| crystal | symmetry | method | result |
|---|---|---|---|
| As1 Ce1 Ni1 | #194 | r²SCAN | volume of the conventional unit cell (Z = 4) 234.6 Å³ |
| Ni1 Ru1 | #10 | DFT-LDA | conventional cell volume 70.07 Å³; number of formula units Z 3; volume per atom 11.68 Å³ |
| Co4 Cr1 | #87 | r²SCAN | unit cell volume 111.7 Å³; number of atoms in the cell 10 |
| Al1 As1 Ga4 Sb4 | #8 | GGA-PBE | conventional cell volume (20 atoms) 575.4 Å³ |
| LaOBr (lanthanum oxybromide) | #129 | r²SCAN | conventional cell volume 131.0 Å³; number of formula units Z 2; volume per atom 21.83 Å³ |
| K6O2ClBr | Cmmm | HSE | unit cell volume (20 atoms) 559.3 Å³ |
| Ni1 Se4 W1 | #13 | SevenNet-l3i5 (machine-learned potential) | cell volume V (Z = 2) 230.8 Å³; volume per atom 19.23 Å³ |
| Se4 Sn1 Zr1 | #10 | PBE+D3(BJ) | unit cell volume (6 atoms) 151.1 Å³ |
| B2 Co1 Ta2 | #71 | r²SCAN | volume of the conventional unit cell (Z = 2) 109.4 Å³; volume per atom 10.94 Å³ |
| S6 Se4 Ta1 Ti4 | #156 | rev-vdW-DF2 | cell volume V (15 atoms) 297.9 Å³; volume per atom 19.86 Å³ |
| Ga1 Mg3 N3 | #194 | OFR2 | conventional cell volume (Z = 2) 191.8 Å³; volume per atom 13.70 Å³ |
| Ge4 Mo1 Ti1 | #123 | WC | volume of the conventional unit cell (6 atoms) 91.73 Å³; volume per atom 15.29 Å³ |